Simulation summary

When positive charge carriers (holes) in ScRhSi$_2$ (space group #62) is calculated with HSE06 + SOC, the Seebeck coefficient at 600 K (doping 1e+18 per cm³) is 3 μV/K, the Seebeck coefficient at 600 K (doping 1e+19 per cm³) is 3 μV/K, the Seebeck coefficient at 600 K (doping 1e+20 per cm³) is 3 μV/K and the Seebeck coefficient at 600 K (doping 1e+21 per cm³) is 7 μV/K.
When electrons as charge carriers in BiTa$_7$O$_{19}$ (space group #188) is calculated with r²SCAN + SOC (remark: The electrons are so heavy that they may hop rather than move in bands, which the calculation assumes), the Seebeck coefficient at 600 K (doping 1e+18 per cm³) is -709 μV/K, the Seebeck coefficient at 600 K (doping 1e+19 per cm³) is -510 μV/K, the Seebeck coefficient at 600 K (doping 1e+20 per cm³) is -313 μV/K and the Seebeck coefficient at 600 K (doping 1e+21 per cm³) is -124 μV/K.